First-principles data

Compound & Space group & expt. & Method & Result \\
\hline
Cr3O8 & P21/c & - & r2SCAN+U & ρ$_{calc}$ 3.07 g/cc; ΔE vs. competing phases 54 meV per atom \\
MnNi$_4$Sc & #216 & - & DFT-r2SCAN & ρ$_{calc}$ 7.30 g/cc; ΔE vs. competing phases -12 meV per atom; atomization energy per atom 4.69 eV/atom; DOS(E$_F$) 0.84 per eV per atom \\
CsRbPtC2 & P3m1 & - & r2SCAN+rVV10 & ρ$_{calc}$ 5.34 g/cc; ΔE vs. competing phases 7 meV per atom; atomization energy per atom 4.76 eV/atom \\
PbCoF6 & C2/m & - & r2SCAN+U & ρ$_{calc}$ 5.18 g/cc \\
LiZnSb & F-43m & LiZnSb (GaGeLi type, P63mc): density 5.222 g/cm³ & DFT-r2SCAN & ρ$_{calc}$ 5.05 g/cc; ΔE vs. competing phases 6 meV per atom; atomization energy per atom 2.31 eV/atom \\
(C$_2$H$_8$N)$_2$(Br$_2$)Cl$_2$ & #12 & - & r2SCAN+rVV10 & ρ$_{calc}$ 1.89 g/cc; ΔE vs. competing phases 94 meV per atom; atomization energy per atom 3.56 eV/atom \\
AsIn$_3$Se$_3$ & #160 & - & r2SCAN+rVV10 & ρ$_{calc}$ 5.46 g/cc; atomization energy per atom 3.31 eV/atom \\
BC$_3$Ca$_2$N$_3$ & #44 & - & DFT-r2SCAN & ρ$_{calc}$ 2.15 g/cc; atomization energy per atom 5.63 eV/atom \\